Calculated properties

| crystal | symmetry | method | remark | total magnetic moment [μB/formula unit] |
|---|---|---|---|---|
| Fe₅RhPt₂ | I4/mmm, #139 | DFT (PBEsol) | another spin order may be lower | 14.07 |
| La₃Ag | R3̄c, #167 | r²SCAN+rVV10 | - | 0.00 |
| CrNb₂Se₄ | C2/m, #12 | DFT (PBE) | - | 0.00 |
| Li₂GeF₆ | P321, #150 | r2SCAN meta-GGA | - | 0.00 |
| PrNiIn₂ | Cmcm, #63 | r2SCAN meta-GGA | 4f moments left out | 0.00 |
| CsNiC₂N₂Br | I4/mmm, #139 | LAK | other calculations of this phase find no net moment | 1.00 |
| NaLiCuOF2 | P21/c | r2SCAN meta-GGA | the magnetic order is undecided | 0.33 |
| Zr2ZnIn3 | Cmmm | r2SCAN meta-GGA | - | 0.00 |
| LiFeAs | P4/nmm, #129 | DFT (PBEsol) | - | 0.32 |
| Nd₅Si₃N | P6₃/mcm, #193 | r2SCAN meta-GGA | 4f moments left out | 0.00 |
| Ce₃(PO₄)₄ | P1̄, #2 | r²SCAN+U | - | 0.00 |
| VZn3 | P63/mmc | vdW-DF-cx | another spin order may be lower | 0.81 |